* PuFeAl [C2/m]: r²SCAN V$_{zz}$(Fe) 9.32 ×10²¹ V/m², Fe quadrupolar asymmetry parameter η$_Q$ 0.40, V$_{zz}$(Al) 1.93 ×10²¹ V/m², Al quadrupolar asymmetry parameter η$_Q$ 0.65, magnitude of the Al quadrupole coupling constant 6.83 MHz, highest zero-field quadrupole resonance frequency of the Al nuclei 1.91 MHz
* ErPO$_4$ (erbium phosphate) [I4$_1$/amd]: r²SCAN V$_{zz}$(P) -0.89 ×10²¹ V/m², P quadrupolar asymmetry parameter η$_Q$ 0.00, V$_{zz}$(O) 9.02 ×10²¹ V/m², O quadrupolar asymmetry parameter η$_Q$ 0.15, magnitude of the O quadrupole coupling constant 5.58 MHz, highest zero-field quadrupole resonance frequency of the O nuclei 1.67 MHz
* NiRh$_3$ [P4/mmm]: r²SCAN V$_{zz}$(Ni) -2.83 ×10²¹ V/m², Ni quadrupolar asymmetry parameter η$_Q$ 0.00, magnitude of the Ni quadrupole coupling constant 11.1 MHz, highest zero-field quadrupole resonance frequency of the Ni nuclei 5.54 MHz
* Ag$_6$ZnGa$_8$ [R-3]: r²SCAN V$_{zz}$(Ag) 3.35 ×10²¹ V/m², Ag quadrupolar asymmetry parameter η$_Q$ 0.57, V$_{zz}$(Zn) 7.55 ×10²¹ V/m², Zn quadrupolar asymmetry parameter η$_Q$ 0.00, magnitude of the Zn quadrupole coupling constant 22.3 MHz, highest zero-field quadrupole resonance frequency of the Zn nuclei 6.68 MHz
* Hf$_2$Ni$_2$Cu [P4/mbm]: r²SCAN V$_{zz}$(Hf) -11.0 ×10²¹ V/m², Hf quadrupolar asymmetry parameter η$_Q$ 0.92, magnitude of the Hf quadrupole coupling constant 896 MHz, highest zero-field quadrupole resonance frequency of the Hf nuclei 174 MHz, V$_{zz}$(Ni) 6.60 ×10²¹ V/m², Ni quadrupolar asymmetry parameter η$_Q$ 0.12
* RbNaPaBr$_6$ [P-31c]: r2SCAN+rVV10 V$_{zz}$(Rb) 0.00 ×10²¹ V/m², V$_{zz}$(Na) 0.041 ×10²¹ V/m², Na quadrupolar asymmetry parameter η$_Q$ 0.00, magnitude of the Na quadrupole coupling constant 0.102 MHz, highest zero-field quadrupole resonance frequency of the Na nuclei 0.051 MHz, V$_{zz}$(Br) 7.48 ×10²¹ V/m²
* FePtCl$_6$·6H$_2$O [P-1]: r2SCAN+U+rVV10 V$_{zz}$(Fe) 20.1 ×10²¹ V/m², Fe quadrupolar asymmetry parameter η$_Q$ 0.02
* BaLaMg$_2$Rh [P4/mmm]: r²SCAN V$_{zz}$(Rh) 20.4 ×10²¹ V/m², Rh quadrupolar asymmetry parameter η$_Q$ 0.00
* GdBi2O4Cl [P4/mmm]: r²SCAN V$_{zz}$(Cl) 0.19 ×10²¹ V/m², Cl quadrupolar asymmetry parameter η$_Q$ 0.00, magnitude of the Cl quadrupole coupling constant 0.375 MHz, highest zero-field quadrupole resonance frequency of the Cl nuclei 0.188 MHz
* NiPt3Ga [Cmcm]: r²SCAN V$_{zz}$(Ni) -6.17 ×10²¹ V/m², Ni quadrupolar asymmetry parameter η$_Q$ 0.04, magnitude of the Ni quadrupole coupling constant 24.2 MHz, highest zero-field quadrupole resonance frequency of the Ni nuclei 12.1 MHz, V$_{zz}$(Ga) -2.11 ×10²¹ V/m², Ga quadrupolar asymmetry parameter η$_Q$ 0.45
* Ti$_2$VPt [Ama2]: r²SCAN V$_{zz}$(V) 2.86 ×10²¹ V/m², V quadrupolar asymmetry parameter η$_Q$ 0.32, magnitude of the V quadrupole coupling constant 3.59 MHz, highest zero-field quadrupole resonance frequency of the V nuclei 0.762 MHz
* Ba$_2$Au$_{12}$Ga$_7$ [P-3]: r²SCAN V$_{zz}$(Ba) -2.73 ×10²¹ V/m², Ba quadrupolar asymmetry parameter η$_Q$ 0.00, magnitude of the Ba quadrupole coupling constant 15.6 MHz, highest zero-field quadrupole resonance frequency of the Ba nuclei 7.78 MHz
* La$_2$CoPN [P2$_1$/m]: r²SCAN V$_{zz}$(Co) 3.71 ×10²¹ V/m², Co quadrupolar asymmetry parameter η$_Q$ 0.39, magnitude of the Co quadrupole coupling constant 37.7 MHz, highest zero-field quadrupole resonance frequency of the Co nuclei 7.95 MHz, V$_{zz}$(P) 1.05 ×10²¹ V/m², P quadrupolar asymmetry parameter η$_Q$ 0.68
* BaZnOTe [Cmcm]: r2SCAN+rVV10 V$_{zz}$(Te) -26.8 ×10²¹ V/m², Te quadrupolar asymmetry parameter η$_Q$ 0.34
* Ca$_2$Pd$_4$CuSb$_3$ [P-4m2]: r²SCAN V$_{zz}$(Ca) 0.39 ×10²¹ V/m², Ca quadrupolar asymmetry parameter η$_Q$ 0.17, magnitude of the Ca quadrupole coupling constant 0.387 MHz, highest zero-field quadrupole resonance frequency of the Ca nuclei 0.083 MHz, V$_{zz}$(Cu) 2.33 ×10²¹ V/m², Cu quadrupolar asymmetry parameter η$_Q$ 0.00
* CuCoO3 [R-3]: r2SCAN+U V$_{zz}$(Cu) 0.27 ×10²¹ V/m², Cu quadrupolar asymmetry parameter η$_Q$ 0.00, magnitude of the Cu quadrupole coupling constant 1.43 MHz, highest zero-field quadrupole resonance frequency of the Cu nuclei 0.713 MHz, V$_{zz}$(Co) -1.50 ×10²¹ V/m², Co quadrupolar asymmetry parameter η$_Q$ 0.00